Simulation summary

tetragonal Pu-Ni-Sn compound Pu$_{2}$Ni$_{2}$Sn in P4/mbm by r2SCAN => distance to the convex hull 33 meV/atom, crystal binding energy relative to isolated atoms 4.21 eV per atom, N(E$_{F}$) 1.31 per eV per atom, bare Sommerfeld coefficient 15.40 mJ/(mol K²), calculated density 12.13 g/cc, spin-orbit-corrected formation energy per atom -0.430 eV per atom
hexagonal Na-Pd-Sn compound NaPd$_{3}$Sn$_{2}$ in P6mm by r2SCAN => distance to the convex hull 0.0 meV/atom, crystal binding energy relative to isolated atoms 3.80 eV per atom, N(E$_{F}$) 0.51 per eV per atom, bare Sommerfeld coefficient 7.20 mJ/(mol K²), calculated density 7.86 g/cc, spin-orbit-corrected formation energy per atom -0.478 eV per atom [measured: NaPd3Sn2 (CeCo3B2 type, P6/mmm): density 7.8 g/cm³ (directly measured, not X-ray density)]
hexagonal rubidium iodide (RbI) in P6$_{3}$/mmc by r2SCAN => lowest ω$_{opt}$(Γ) (< 0 if imaginary) 48.29 cm⁻¹, average linear thermal expansion coefficient at 300 K 38.75 ×10⁻⁶ K⁻¹, CTE perpendicular to c at 300 K 39.67 ×10⁻⁶ K⁻¹, α$_{c}$ at 300 K 36.91 ×10⁻⁶ K⁻¹, Grüneisen γ(300 K) 1.552, heat capacity at 300 K under constant pressure 52.22 J/(mol K) [measured: RbI (Fm-3m): Grüneisen parameter 1.5 (expansion), heat capacity 51.6 J/(mol K) (283 K); RbI (NaCl type, Fm-3m): linear thermal expansion coefficient 43 10⁻⁶/K]
trigonal VWCN in P3m1, +0.8% uniaxial deformation along [11-20] by PBEsol+DMFT => Sommerfeld coefficient 1.856 mJ/(mol K²)
cubic Pt-Al-Sn compound PtAlSn in F-43m by PET-OMAD-S (machine-learned potential) => average linear thermal expansion coefficient at 300 K 10.46 ×10⁻⁶ K⁻¹, Grüneisen γ(300 K) 1.840, heat capacity at 300 K under constant pressure 71.94 J/(mol K), entropy at 298.15 K 106.35 J/(mol K)
amorphous Al50Si50 oxynitride with 6% N by r2SCAN+rVV10 (remark: a learned potential made the glass) => lattice vibrational entropy at 300 K 1.61 k_B per atom, zero-point energy 98.7 meV/atom
tetragonal Ti-Ni-Rh-Ga compound TiNiRhGa in I-4m2 by r2SCAN => distance to the convex hull 33 meV/atom, crystal binding energy relative to isolated atoms 5.12 eV per atom, N(E$_{F}$) 0.21 per eV per atom, bare Sommerfeld coefficient 2.00 mJ/(mol K²), calculated density 8.73 g/cc
cubic Nb-Ir-Cu-Al compound NbIrCuAl in P-43m by PBEsol+DMFT => Sommerfeld coefficient 1.596 mJ/(mol K²)